First-principles data

a-Ta0.55Si0.45Ox
functional: r2SCAN+rVV10
remark: a learned potential made the glass; this method failed its lab check; its conductivities tend to be low
Allen-Feldman thermal conductivity (100 K): 0.334 W/(m K)
Allen-Feldman thermal conductivity (150 K): 0.443 W/(m K)
Allen-Feldman thermal conductivity (200 K): 0.519 W/(m K)
Allen-Feldman thermal conductivity (250 K): 0.576 W/(m K)
Allen-Feldman thermal conductivity (400 K): 0.683 W/(m K)
Allen-Feldman thermal conductivity (500 K): 0.723 W/(m K)

Ru15O32 (Fmmm), double counting: fixed, bands: pbesol, kelvin: 600
functional: PBEsol+DMFT at 600 K with a fixed double counting
magnetic ions' share of the states at the poorer edge of the gap by DMFT, taken as 0 if there is no gap or a wide band sets it: 0.00 %

triclinic Cs2Mo2O5(HAsO4)2·H2O (P-1, #2)
functional: r²SCAN
electron mass (at 12° from [10−1]): 39 m_e

CrFe4Pd (F-43m)
functional: HSE
volume: 14 Å³/atom

tetragonal Ag2CdGeS4 (I-42m, #121), for T = 300 K
functional: r²SCAN
median free path (heat carriers): 7.9 nm
median speed (heat carriers): 1.4 km/s
median lifetime (heat carriers): 5.1 ps

monoclinic BaBeGeO4 (Cm, #8), at the lattice parameters of BaBeSiO4
functional: HSE06+BSE
binding energy of the lowest direct exciton: 0.657 eV
refractive index at 589 nm with excitons: 1.849

perovskite NaOsO3, for T = 300 K
functional: r²SCAN
median free path (heat carriers): 27 nm
median speed (heat carriers): 3.0 km/s
median lifetime (heat carriers): 8.4 ps

Na2MnOsO6 (I4/m)
functional: r2SCAN+U
magnetisation: 0.37 T
spin polarisation at Fermi level: -68 %

Na4Se3S (P3m1)
functional: r²SCAN
energy above hull: 6 meV/atom
cohesive energy: 2.85 eV/atom
density: 3.07 g/cm³

RuAl on GaN(0001)
functional: r²SCAN
interface energy: 1.75 J/m²

epsilon-iron monosilicide (P213, #198)
functional: r²SCAN
density: 6.35 g/cm³
energy above competing phases: -18 meV/atom
cohesive energy: 4.94 eV/atom
states at Fermi level: 0.33 per eV per atom
measured: density = 6.09 g/cm³ (cubic, theoretical density)

cubic WPdNi4 (F-43m, #216)
functional: LDA
volume: 11 Å³/atom

tetragonal Hf4Rh5In (P4/mmm, #123)
functional: r²SCAN
resistivity times mean free path along worst axis: 53.7 ×10⁻¹⁶ Ω m²

Zr2Li3Ga (Fmmm)
functional: MACE-MPA-0 (machine-learned potential)
shear modulus (Hill average): 27.50 GPa
Young's modulus (Hill average): 71.39 GPa
Poisson's ratio (Hill average): 0.298
longitudinal speed of sound in a polycrystal: 4.728 km/s
transverse speed of sound in a polycrystal: 2.535 km/s
elastic Debye temperature: 323.7 K

tetragonal GaCrSnO6 (P42nm, #102)
functional: r2SCAN+U
rms displacement at 298 K (Ga, c): 0.058 Å
rms displacement at 298 K (Ga, perpendicular to c): 0.074 Å
rms displacement at 298 K (Cr, c): 0.054 Å
rms displacement at 298 K (Cr, perpendicular to c): 0.069 Å
rms displacement at 298 K (Sn, c): 0.054 Å
rms displacement at 298 K (Sn, perpendicular to c): 0.066 Å

cubic Rh3In (Pm-3m, #221), at the lattice parameters of Pt3In
functional: GGA-PBEsol
density of states within about 0.2 eV of the Fermi level: 1.291 states/eV per atom
mean Fermi velocity: 2.697 10⁵ m/s
Drude plasma energy (mean over directions): 4.632 eV
resistivity times mean free path, ρλ (mean over directions): 8.321 10⁻¹⁶ Ω m²

tetragonal FrInO2 (I-42d, #122)
functional: r²SCAN
volume: 22 Å³/atom

orthorhombic Tl2Pu2Br7 (Cmmm, #65)
functional: r2SCAN+rVV10
states at Fermi level with spin-orbit coupling: 0.85 per eV per atom

hexagonal Zr6CuP2 (P-62m, #189)
functional: HSE
remark: doubtful: it includes the strain energy of another functional's geometry
energy of formation: -0.8 eV/atom

Y5SiTe4 (I4/m)
functional: r2SCAN+rVV10
field gradient Vzz (Si): 2.35 ×10²¹ V/m²
field gradient's asymmetry (Si): 0.00
field gradient Vzz (Te): 3.83 ×10²¹ V/m²
field gradient's asymmetry (Te): 0.07

cubic MgSn3 (Pm-3m, #221)
functional: r²SCAN
states at the Fermi level per eV per atom of its element (Sn 5s): 0.055
states at the Fermi level per eV per atom of its element (Sn 5p): 0.31

monoclinic YZr5N6 (C2/m, #12)
functional: r²SCAN
volume: 12 Å³/atom

monoclinic Hg2CdS3 (Cc, #9), (13-3) surface, top layer Hg2CdS3, then Hg2CdS3, from the bulk band edges
functional: r2SCAN+rVV10
surface ionization energy: 6.0 eV

TiIrAl (P-62m)
functional: r²SCAN
permittivity at 633 nm (ε1): 8.5
permittivity at 633 nm (ε2): 28